r2SCAN gives hexagonal Y$_{3}$Mg$_{3}$Ir$_{2}$Ag (No. 189) a ΔE$_{hull}$ of 12 meV per atom, a cohesive energy E$_{c}$ of 4.40 eV/atom, a density of states at the Fermi energy of 0.64 per eV per atom, a band value of the electronic specific heat coefficient of 13.50 mJ/(mol K²), a crystal density of 7.22 g/cc and a ΔE$_{f}$ with SOC of -0.549 eV/atom.